When La₆As₂SbBi₃ (space group C2/m) is calculated with r²SCAN, the unit cell volume (Z = 2) is 818.4 Å³. We ran SevenNet-l3i5 (machine-learned potential) on In2Ga2AlAs5 (space group Cm) and found that its unit cell volume is 519.9 Å³ and its number of formula units Z is 2. We ran SevenNet-0 (machine-learned potential) on YNi₄B (space group P6/mmm) and found that its unit cell volume is 149.3 Å³ and its number of formula units Z is 2. We ran r²SCAN+rVV10 on Mg₇MoInSn₇Sb₁₆ (space group P1) and found that its unit cell volume is 1092 Å³, its number of atoms in the cell is 32 and its volume per atom is 34.13 Å³. We ran PBE on Mn₃Co₉Si (space group P6₃/mmc) and found that its unit cell volume (Z = 2) is 298.7 Å³ and its volume per atom is 11.49 Å³. When Cs₂VTe₂S (space group C2/m) is calculated with r²SCAN+rVV10, the unit cell volume (Z = 4) is 964.8 Å³ and the volume per atom is 40.20 Å³. When PbSe (space group Pm-3m) is calculated with rev-vdW-DF2, the unit cell volume is 52.72 Å³ and the number of atoms in the cell is 2. When Mo₂Ni (space group I4/mcm) is calculated with EAM (force field), the unit cell volume (Z = 4) is 170.3 Å³.